Calculated properties

compound & symmetry & case & theory & remark & result & measured \\
\hline
Sr2MnO3 & C2/c & - & r2SCAN & not the ground state; doubtful & harmonic mean of the directional hole effective masses 4.228 mₑ & - \\
SnHg3S4 & P-43m & +2% biaxial strain in the (001) plane, other dimensions held & HSE06 & doubtful & harmonic mean of the directional hole effective masses 0.984 mₑ & - \\
Sc3Y2Ga2N7 & R3m & -1.2% biaxial strain in the (0001) plane & EV93 & - & harmonic mean of the directional hole effective masses 0.633 mₑ & - \\
C5H4O3 & P2_1/c & - & r2SCAN+D4 & doubtful & harmonic mean of the directional hole effective masses 9.110 mₑ & - \\
ZrVI6 & P-31m & - & r2SCAN+D3(BJ) & - & harmonic mean of the directional hole effective masses 1.444 mₑ; largest atomic spin magnetic moment 2.529 Bohr magnetons & - \\
Li2AlH5 & P4/mmm & - & optB88-vdW & - & harmonic mean of the directional hole effective masses 0.867 mₑ & - \\
silver metaphosphate & R-3 & on the lattice of AgVO3 & LDA & doubtful & harmonic mean of the directional hole effective masses 1.517 mₑ & - \\
RbHgAlF6 & P312 & - & N12 & doubtful & harmonic mean of the directional hole effective masses 6.261 mₑ & - \\
Na3TeF & Pm-3m & +1.5% biaxial strain in the (001) plane, other dimensions held & LMBJ & - & harmonic mean of the directional hole effective masses 1.148 mₑ & - \\
K2TaNb5O16 & P1 & - & r2SCAN & doubtful & harmonic mean of the directional hole effective masses 2.136 mₑ & - \\
CdZn5STe3Se2 & Pm & on the lattice of MgZn5STe3Se2 & TASK & - & harmonic mean of the directional hole effective masses 0.368 mₑ & - \\
GaBP2 & P-4m2 & - & r2SCAN & - & harmonic mean of the directional hole effective masses 0.244 mₑ & - \\
bismuth antimonate & I4_1/a & - & r2SCAN & - & harmonic mean of the directional hole effective masses 1.426 mₑ & - \\
Rb2PbGe2Se4 & C2/m & - & r2SCAN & doubtful & harmonic mean of the directional hole effective masses 0.531 mₑ & - \\
YSc3In2N6 & P3m1 & - & r2SCAN & - & harmonic mean of the directional hole effective masses 0.429 mₑ & - \\
Hf2RuPdP2 & I-42d & - & r2SCAN & - & harmonic mean of the directional hole effective masses 0.333 mₑ & - \\
Pb2Zn2STe2Se & Pm & - & BEEF-vdW & doubtful & harmonic mean of the directional hole effective masses 0.961 mₑ & - \\
MgB4 & Pnma & +1.2% biaxial strain in the (001) plane & MS-PBEl & - & harmonic mean of the directional hole effective masses 0.228 mₑ; energy difference ΔE with respect to the unstrained lattice 2.334 meV per atom; mean in-plane stress (negative in compression) 3.597 GPa & - \\
indium(III) phosphide & - & +2.25% shear strain between [001] and [110] & PBEsol & - & harmonic mean of the directional hole effective masses 0.120 mₑ; energy difference ΔE with respect to the unstrained lattice 1.763 meV per atom; stress in shear 0.987 GPa & unstrained InP (F-43m): hole mass 0.4 m_e (298 K) \\
Cu2In2STe3 & C2 & - & MS1 & doubtful: the gap is so narrow that the bands may be inverted & harmonic mean of the directional hole effective masses 0.418 mₑ & - \\
Ba2TaVN6 & Amm2 & - & HSE12s & - & harmonic mean of the directional hole effective masses 0.593 mₑ; frequency of the highest optical mode at Γ in the computed cell 1261 cm^-1 & - \\
InGa3Al4Sb8 & C2 & - & PBEsol & - & harmonic mean of the directional hole effective masses 0.083 mₑ & - \\
krypton & Fm-3m & - & LDA+SOC & doubtful & harmonic mean of the directional hole effective masses 2.422 mₑ & - \\
LiZrPtGa & F-43m & - & LDA & - & harmonic mean of the directional hole effective masses 0.687 mₑ & - \\